Calculated properties

| formula | symmetry | method | density of states at the Fermi level [per eV per atom] |
|---|---|---|---|
| In5 Mg6 Zn1 | P2/m, #10 | r²SCAN | 0.35 |
| VCoPt3 | C2/c | r²SCAN | 0.71 |
| Ag6 F5 | C2/m, #12 | r²SCAN | 0.14 |
| Pd2CuBi | Fm-3m | r²SCAN | 0.34 |
| La2 P3 Rh4 Zn1 | P-4m2, #115 | r²SCAN | 0.52 |
| MgCuAu4 | C2/m | r²SCAN | 0.28 |
| Co5 Cr1 Ga4 | P4/mmm, #123 | r²SCAN | 0.38 |
| Ag4 Ca3 In7 | C2/m, #12 | r²SCAN | 0.38 |
| Cu3 Pd4 Sb2 | C2/m, #12 | r²SCAN | 0.39 |
| SrCuGa4 | Cmcm | r²SCAN | 0.27 |
| Ba1 Co2 Si2 | I4/mmm, #139 | r²SCAN | 0.29 |
| Zr2Ta4Sn3C3 | C2/c | r²SCAN | 0.51 |
| Pd4GaSn2 | P1 | r²SCAN | 0.29 |
| Ca2 Ni3 P4 | P-4m2, #115 | r²SCAN | 0.45 |
| Dy3 Ga8 Rh3 | Immm, #71 | r²SCAN | 0.51 |
| Pd2 Sn1 Te1 | P21/c, #14 | r²SCAN | 0.33 |
| Cu6 Ge1 Se8 Ti1 | F-43m, #216 | r²SCAN | 0.84 |
| Y2AgC | P21/m | r²SCAN | 0.50 |
| Hf1 La2 N4 Y1 | P2/m, #10 | r²SCAN | 0.17 |
| Hg2 I1 Te1 | Ima2, #46 | r2SCAN+rVV10 | 0.091 |
| Au5 Mn1 Pd2 | Pbam, #55 | r²SCAN | 0.26 |
| Ti3Co4In | R-3m | r²SCAN | 0.29 |
| Cu2Sb2Se5 | C2/m | r2SCAN+rVV10 | 0.53 |
| Ni1 Rh1 Ru1 Ta1 | Pmmm, #47 | r²SCAN | 0.74 |
| Y12Co6Zn | Im-3 | r²SCAN | 0.99 |
| In1 Li2 Rh1 | F-43m, #216 | r²SCAN | 0.33 |
| Bi3 Ca2 In4 | C2/m, #12 | r2SCAN+rVV10 | 0.49 |
| Pd7 Pt5 | Cm, #8 | r²SCAN | 1.48 |
| Bi2 Si1 Ti6 | P-62m, #189 | r²SCAN | 0.64 |
| Br1 I5 Tl5 | C2/m, #12 | r2SCAN+rVV10 | 0.37 |
| Zr2Ag3 | P4/nmm | r²SCAN | 0.31 |
| Cu1 Pd5 Ti6 | Immm, #71 | r²SCAN | 0.80 |